Simulation summary

Formula & Symmetry & Case & Functional & Lattice thermal conductivity (κ$_{l}$) along [100] [W/(m K)] & Lattice thermal conductivity along [010] [W/(m K)] & Lattice thermal conductivity along [001] [W/(m K)] \\
\hline
trigonal SrHfTeO$_{6}$ & No. 163 & evaluated at temperature T = 600 K & r2SCAN meta-GGA & 3.4 & 3.4 & 1.7 \\